Computed values

Ga10NiCe2 [I4/mmm, No. 139], (001) face, top layer half a layer of Ga, then Ga and Ce by r²SCAN => μ_loc (topmost Ce atoms) 0.90 μB
NiCa2N2 [I4/mmm, No. 139], (110) face, top layer NiCa2N2, then NiCa2N2 by r²SCAN => μ_loc (topmost Ni atoms) 1.11 μB
FeMoV2 [Fm-3m, No. 225], (111) face, top layer half a layer of Fe, then V by r²SCAN => μ_loc (topmost Fe atoms) 2.83 μB, μ_loc (topmost V atoms) 1.67 μB, μ_loc (topmost Mo atoms) 0.64 μB
V2Pd3 [I4/mmm], (101) surface, ending in half a plane of Pd over Pd and V by r²SCAN => μ_loc (topmost V atoms) 2.02 μB
marcasite-type chromium diantimonide, (010) face, top layer half a layer of Cr, then Sb by r²SCAN => μ_loc (topmost Cr atoms) 3.80 μB
Fe6ScGe4 [R-3m, No. 166], (01-12) face, top layer Ge, then 2 Fe by r²SCAN => μ_loc (topmost Fe atoms) 2.86 μB
rocksalt manganese monoxide, (210) face, top layer MnO, then MnO by r²SCAN+U => μ_loc (topmost Mn atoms) 4.03 μB
CoFe7 [P4/mmm, No. 123], (101) face, top layer half a layer of Fe, then 2 Fe and FeCo by r²SCAN => μ_loc (topmost Fe atoms) 3.02 μB, μ_loc (topmost Co atoms) 1.90 μB
NiIrO4 [Cmmm], (010) surface, ending in O over NiIrO2 by r²SCAN => μ_loc (topmost Ni atoms) 1.35 μB
βII-lithium iron silicate, (120) face, top layer Li, then FeO, half a layer of O and LiO by r²SCAN+U => μ_loc (topmost Fe atoms) 3.29 μB
Fe5Pt [Cmmm], (110) surface, ending in half a plane of Fe over Fe and Fe by r²SCAN => μ_loc (topmost Fe atoms) 3.08 μB, μ_loc (topmost Pt atoms) 0.50 μB
Pt7Ni2 [P-31m, No. 162], (0001) face, top layer 3 Pt, then Ni2Pt by r²SCAN => μ_loc (topmost Ni atoms) 1.29 μB
VZrO4 [C2/m, No. 12], (110) face, top layer O, then O and V by r²SCAN+U => μ_loc (topmost V atoms) 0.73 μB
Sn6Mn6Tb [P6/mmm, No. 191], (0001) face, top layer half a layer of Sn, then Sn by r²SCAN (remark: 4f moments left out) => μ_loc (topmost Mn atoms) 3.95 μB
Ag2F5 [P-1, No. 2], (10-2) face, top layer F, then F and F by r²SCAN => μ_loc (topmost Ag atoms) 0.01 μB
monoclinic trinickel tetraselenide, (001) face, top layer Se, then Ni by r²SCAN => μ_loc (topmost Ni atoms) 0.10 μB
Ta2TiO6 [P42/mnm, No. 136], (001) face, top layer half a layer of TiO2, then TaO2 by r²SCAN => μ_loc (topmost Ti atoms) 0.01 μB
AlCo6Fe5 [Immm, No. 71], (011) face, top layer half a layer of Al, then Co by r²SCAN => μ_loc (topmost Co atoms) 1.99 μB, μ_loc (topmost Fe atoms) 3.16 μB
TiMn2O6 [P-31m, No. 162], (10-10) face, top layer half a layer of MnO2, then half a layer of MnO2 and TiO2 by r²SCAN+U => μ_loc (topmost Mn atoms) 2.38 μB
Ta8Fe [I4/mmm], (100) surface, ending in 3 Ta over Ta2Fe by r²SCAN => μ_loc (topmost Fe atoms) 1.99 μB
Ta3GdO9 [P21/m, No. 11], (001) face, top layer 2 O, then Gd by r²SCAN => μ_loc (topmost Gd atoms) 6.81 μB
Co4HfSc3 [Pmmm, No. 47], (011) face, top layer half a layer of ScCo, then ScCo and HfCo by r²SCAN => μ_loc (topmost Sc atoms) 0.39 μB, μ_loc (topmost Co atoms) 1.22 μB
TiCrIn2F8 [P-1, No. 2], (1-11) face, top layer half a layer of In2F2, then F, F, F, CrTi, F, F, F and In2F2 by r²SCAN+U+rVV10 => μ_loc (topmost Ti atoms) 0.02 μB, μ_loc (topmost Cr atoms) 3.03 μB